First-principles data

[r2SCAN] Al₄P₃Bi [I4̄2m]: density = 3.726 g/cm^3, average nearest-neighbour interatomic distance = 2.418 Å, lattice parameter along the a axis = 5.683 Å, c = 11.31 Å, average distance from the Al site to its 4 nearest neighbors = 2.462 Å
[r²SCAN+rVV10] RbTlSiTeSe2 [C2/m]: per-atom electron population of the occupied Te(5s) states = 1.8, occupied Te 5s band centre relative to the VBM = -10.55 eV, per-atom electron population of the occupied Te(5p) states = 4.4, occupied Te 5p band centre relative to the VBM = -2.14 eV, per-atom electron population of the occupied Se(4p) states = 4.7, occupied Se 4p band centre relative to the VBM = -1.88 eV